Simulation summary

Task: estimate the r²SCAN result for ordered MgSiAs1.5P0.5 (C2) (T = 600 K).
Answer: wavenumber below which vibrational modes carry 50% of the heat current 48 1/cm and wavenumber below which vibrational modes carry 90% of the heat current 120 1/cm

Task: estimate the r2SCAN+rVV10 result for SnCu2Te3 (Imm2) (T = 300 K).
Answer: wavenumber below which vibrational modes carry 50% of the heat current 32 1/cm and wavenumber below which vibrational modes carry 90% of the heat current 70 1/cm